Computed values

compound; symmetry; method; result
alpha-V₂C; -; optB86b-vdW; "volume of the conventional unit cell (12 atoms) 129.4 Å³; volume per atom 10.78 Å³"
Al₃P₂Sb; Imm2, no. 44; r2SCAN; "volume of the conventional unit cell 277.5 Å³; number of atoms in the cell 12; volume per atom 23.13 Å³"
monoclinic TlGaS2; C2/c; r2SCAN; "volume of the conventional unit cell 1615 Å³; number of atoms in the cell 64"
InGa₂Al₂P₅; I4̄m2, no. 119; GFN1-xTB (tight binding); "volume of the conventional unit cell 453.0 Å³; number of formula units Z 2"
TaNb₂Si₆; C222, no. 21; r2SCAN+rVV10; volume of the conventional unit cell (Z = 2) 259.9 Å³
CdZnS₂; P3m1, no. 156; PET-OMat-S+D3(BJ) (machine-learned potential); "volume of the conventional unit cell 177.9 Å³; number of atoms in the cell 8; volume per atom 22.24 Å³"
Pb₃O₂Br₂; Pnma, no. 62; r2SCAN+rVV10; "volume of the conventional unit cell (Z = 4) 703.4 Å³; volume per atom 25.12 Å³"
rock-salt NbN; -; r2SCAN; "volume of the conventional unit cell 85.84 Å³; number of formula units Z 4"
Mg₃PN; I4/mcm, no. 140; r2SCAN+rVV10; "volume of the conventional unit cell 284.8 Å³; number of formula units Z 4"
rock-salt LiI; -; LDA; "volume of the conventional unit cell 195.5 Å³; number of atoms in the cell 8; volume per atom 24.44 Å³"
Dy₉Y₆H₄O₁₅F₁₁; Cm, no. 8; r2SCAN; volume of the conventional unit cell (Z = 2) 1159 Å³
BaGa₆; Cmcm, no. 63; HSEsol; volume of the conventional unit cell (28 atoms) 598.1 Å³